Computed values

| Crystal | Symmetry | Functional | Result |
|---|---|---|---|
| Mo3Ge2 | I4/mmm, tetragonal | r²SCAN | cell volume 152.9 Å³; number of atoms in the cell 10; volume per atom 15.29 Å³ |
| Ti6N | P-31m, trigonal | HSE12s | cell volume 105.8 Å³; number of formula units Z 1; volume per atom 15.12 Å³ |
| EuPb3 | P4/mmm | GGA-PBEsol | cell volume 113.9 Å³; number of formula units Z 1 |
| Ca2InGaP2 | P4mm, tetragonal | GGA-PBEsol | cell volume 141.7 Å³; number of formula units Z 1 |
| Mg3Hg2SeTe4 | R3m, rhombohedral | GGA-PBEsol | cell volume (hexagonal axes) 973.0 Å³; number of atoms in the cell 30; volume per atom 32.43 Å³ |
| Ga2Al3Se8 | C2/m | DFT-LDA | cell volume 555.3 Å³; number of atoms in the cell 26 |
| tetragonal LaVO4 | I41/amd | r²SCAN+U | cell volume (Z = 4) 365.0 Å³ |
| AuAgBr6 | R-3, rhombohedral | r²SCAN | cell volume (hexagonal axes) 693.0 Å³; number of formula units Z 3; volume per atom 28.88 Å³ |
| SrLa16Au24Al7 | Cm, monoclinic | r²SCAN | cell volume (96 atoms) 2350 Å³; volume per atom 24.48 Å³ |
| V4O2H7F | P1 | HISS | cell volume 140.9 Å³; number of atoms in the cell 14 |
| Lu2CoRuGa2 | Pmc2_1, orthorhombic | r²SCAN | cell volume 211.3 Å³; number of formula units Z 2 |
| RbCuGeF6 | P312 | GGA-PBEsol | cell volume 151.6 Å³; number of atoms in the cell 9 |
| SnGe3 | P-6m2, hexagonal | PET-MAD-S 1.6+D3(BJ) (machine-learned potential) | cell volume (8 atoms) 205.9 Å³ |
| AgSn2 | Fm-3m, cubic | PW91 | cell volume 315.3 Å³; number of formula units Z 4 |
| alpha-Cd3P2 | P42/nmc | revPBE+D3 | cell volume 920.0 Å³; number of formula units Z 8 |
| Na2ZrSe3 | P-1, triclinic | MACE-MPA-0 (machine-learned potential) | cell volume 300.3 Å³; number of formula units Z 2 |